hexagonal MoAs (P-6m2, no. 187), -3% uniaxial strain along [0001] by PBEsol → ρ_ph(300 K) in the ab plane 14.52 uOhm cm, ρ_ph(300 K) along c 10.47 uOhm cm, electron-phonon coupling strength λ 0.241, average distance an electron travels between collisions at room temperature 9.369 nm
tetragonal WNi3Zn2 (P4/mmm, no. 123) by r2SCAN → ρ_ph(300 K) in the ab plane 12.01 uOhm cm, ρ_ph(300 K) along c 12.19 uOhm cm, electron-phonon coupling strength λ 0.266, average distance an electron travels between collisions at room temperature 9.854 nm
NiAs-type TiAs, at 4 GPa by r2SCAN → ρ_ph(300 K) in the ab plane 45.22 uOhm cm, ρ_ph(300 K) along c 20.44 uOhm cm, electron-phonon coupling strength λ 0.332, average distance an electron travels between collisions at room temperature 4.223 nm
trigonal NiAl (P3m1, no. 156) by r2SCAN → ρ_ph(300 K) in the ab plane 15.04 uOhm cm, ρ_ph(300 K) along c 17.61 uOhm cm, electron-phonon coupling strength λ 0.247, average distance an electron travels between collisions at room temperature 8.968 nm; vs lab value: NiAl (CsCl structure, Pm-3m): resistivity 9.8 μΩ cm (298 K); NiAl (Pm-3m): resistivity 9.3 μΩ cm (300 K)